When Au3In4La (P4/mmm) (element: La) is calculated with r²SCAN, harmonic, at constant volume, the harmonic heat capacity at 298 K by r2SCAN is 195.2 J/(mol K).

When corundum-type cobalt(III) oxide (Co2O3) is calculated with PBEsol, harmonic, the ratio of the lowest phonon gap's upper edge to its lower (1 if there is no gap) by PBEsol is 1.08, the zero-point energy by PBEsol is 85.6 meV per atom, the vibrational entropy at 298 K by PBEsol is 60.0 J/(mol K) and the harmonic heat capacity at 298 K by PBEsol is 83.0 J/(mol K).

When ThRu2Si2 (I4/mmm) is calculated with PET-MAD, by thermodynamic integration, the melting point by a universal potential is 2249 K, the heat of fusion by a universal potential is 244.5 kJ/mol and the change of volume on melting by a universal potential is 7.6 %.

When Ti4CrSi3 (I4/mcm) (double counting: fixed, kelvin: 600) is calculated with PBEsol+DMFT at 600 K with a fixed double counting, the magnetic ions' share of the states at the poorer edge of the gap by DMFT, taken as 0 if there is no gap or a wide band sets it is 0.0 % and the electronic heat capacity coefficient by DMFT is 14.4 mJ/(mol K²).